[r²SCAN+rVV10] CsAuGeSe3 in C2/m, No. 12: volume of the conventional unit cell (24 atoms) = 763.0 Å³, volume per atom = 31.79 Å³
[PBE] Sc2ZrSiO7 in Cm, No. 8: unit cell volume (Z = 2) = 296.4 Å³
[r2SCAN] Cd2PbZnSe4 in I-42m: unit cell volume (Z = 2) = 470.9 Å³
[PBEsol] VO in P4/nmm: volume of the conventional unit cell (Z = 2) = 34.79 Å³, volume per atom = 8.698 Å³